Computed values

Calculations on a Ga_{Al} center in intermetallic TiTaAl2 (space group P4/mmm, no. 123) (1-in-16 replacement) with BEEF-vdW yield a DOS within ~0.4 eV of EF of 0.623 states/eV per atom.